{"formula": "monoclinic zirconia", "case": "complex formed by a substitutional C impurity at the O site and a substitutional Sc impurity at the Zr site", "xc": "DFT (r2SCAN)", "remark": "C_O–Sc_Zr(+3) has rearranged away from the named sites", "metastable transition level above valence band (+4/+3) [eV]": 0.94, "metastable transition level above valence band (+3/+2) [eV]": 2.37}
{"formula": "Eu3Pd4As4", "sg": "Pmmm", "xc": "DFT (r2SCAN)", "elastic constant (C11) [GPa]": 119, "elastic constant (C12) [GPa]": 51.3, "elastic constant (C13) [GPa]": 53.2, "elastic constant (C22) [GPa]": 160, "elastic constant (C23) [GPa]": 86.3, "elastic constant (C33) [GPa]": 173}
{"formula": "B27 iron monoboride", "xc": "r²SCAN+rVV10", "remark": "in its own antiferromagnetic order", "magnetic moment [μB/atom]": 0.0, "expt.": "saturation moment per atom = 0.56 μB (FeB type, bulk magnetic measurements)"}
{"formula": "ScFe2Al10", "sg": "Cmcm", "xc": "DFT (r2SCAN)", "electrons per atom (filled shells, Sc 3d)": 1.9, "band centre from the Fermi level (filled shells, Sc 3d) [eV]": -1.97, "electrons per atom (filled shells, Fe 3d)": 7.2, "band centre from the Fermi level (filled shells, Fe 3d) [eV]": -1.50, "electrons per atom (filled shells, Al 3p)": 2.2, "band centre from the Fermi level (filled shells, Al 3p) [eV]": -4.07}